DFT results

When the (100) Ba2MgS2I2 surface (I4/mmm, tetragonal) (d_slab = 9.9 Å) is calculated with HISS, the surface IP is 5.96 eV.
We ran r2SCAN on La2RuAgC (P4/mmm, tetragonal) and found that its Drude plasma energy ħΩ_p is 4.29 eV, its vF,rms is 5.77 ×10⁵ m/s, its ρλ is 15.9 ×10⁻¹⁶ Ω m², its plasma frequency along the direction where it is lowest is 3.67 eV, its largest intraband plasma frequency is 5.33 eV and its product of resistivity and electron mean free path along the most favourable axis is 11.1 ×10⁻¹⁶ Ω m².
When the neutral lanthanum vacancy (VLa) (17-fold site) in Mg4La2RhAg (Amm2, orthorhombic) (32-atom supercell, referenced to the pure elements) is calculated with r2SCAN, the E_form is 2.80 eV.
We ran PBEsol on the (110) surface of OsAl (Pm-3m) (12.7 Å film) and found that its E_surf is 2.76 J/m2.
When HfRu2IrB (P4/mmm, tetragonal) is calculated with r2SCAN, the optical absorption per unit volume of a small spherical particle in water between 400 and 700 nm is 5.4 μm²/μm³ and the optical absorption per unit volume of a small spherical particle in water between 700 and 1350 nm is 5.1 μm²/μm³.
When InAlO3 (C2/m) is calculated with r2SCAN+D3(BJ), the lowest q = 0 optical phonon frequency ν_opt (minus sign if imaginary) is 103.8 cm-1.
We ran r2SCAN on the (001) Cu12Al3Si surface (P4/mmm, tetragonal) and found that its E_surf is 1.78 J/m2.
We ran r2SCAN on Ti2Zn3Al3 (Pmmm, orthorhombic) and found that its elastic modulus c44 is 93.0 GPa, its elastic modulus c55 is 92.0 GPa and its elastic modulus c66 is 97.1 GPa.
When SrCoZnP (P4/nmm, tetragonal) is calculated with HSE06, the density of states N(E) averaged over approximately EF ± 0.4 eV is 0.352 states/eV per atom, the spin polarization near EF is 17.83 % and the largest atomic spin magnetic moment is 0.750 Bohr magnetons.
When Ba2Pb(AsO4)2 (R-3m, rhombohedral) is calculated with r2SCAN shifted to the HSE06 gap + SOC, the ordinary refractive index at 589 nm is 1.95 and the n (E ∥ c, λ = 589 nm) is 1.98.
We ran r2SCAN on V3PtBe8 (P3m1, trigonal) and found that its imaginary dielectric function ε2 (interband only) at 0.5 eV is 61, its imaginary dielectric function ε2 (interband only) at 0.75 eV is 46, its imaginary dielectric function ε2 (interband only) at 1 eV is 37, its imaginary dielectric function ε2 (interband only) at 1.25 eV is 28, its imaginary dielectric function ε2 (interband only) at 1.5 eV is 27 and its imaginary dielectric function ε2 (interband only) at 2 eV is 23.
We ran r2SCAN on HfVCu2Ge4 (P4mm, tetragonal) and found that its closest Cu–Ge contact distance is 2.45 Å, its minimum Ge–Ge interatomic distance is 2.60 Å, its closest V–Ge contact distance is 2.66 Å and its closest Hf–Ge contact distance is 2.73 Å.